CsKWO4 (Cmcm) by DFT (r2SCAN) -> formation energy -2.35 eV per atom
CdZnO2 (I4_1/amd, tetragonal) by DFT-PBEsol -> formation energy -1.19 eV per atom
LiFeO2 (Pnma, orthorhombic) by r2SCAN+U -> formation energy -1.88 eV per atom [experiment: LiFeO2 (cubic, Fm-3m): formation enthalpy = -1.993 eV/atom (298 K)]
Mg4Rh7P6 (Im-3m) by DFT-PBEsol -> formation energy -0.83 eV per atom
SrSiAs2 (I-42d, tetragonal) by r2SCANh -> formation energy -0.76 eV per atom
Mg5Al4Pb3C4 (R-3m, rhombohedral), spin polarisation off by r2SCAN+rVV10 -> formation energy -0.13 eV per atom
Li11Ga3 (P2/m, monoclinic) by DFT-PBE -> formation energy -0.20 eV per atom
Sr2SnF6 (Cmcm) by r2SCAN+rVV10 -> formation energy -3.65 eV per atom
CaPb2OsO6 (P21/c) by r2SCAN+rVV10 -> formation energy -1.71 eV per atom
Li2MgH4 (Pbam, orthorhombic) by r2SCAN+rVV10 -> formation energy -0.37 eV per atom
ScMgIrPt (F-43m, cubic) by DFT (r2SCAN) -> formation energy -0.96 eV per atom
AcAgSb2 (P4/nmm, tetragonal) by r2SCAN+rVV10 -> formation energy -0.83 eV per atom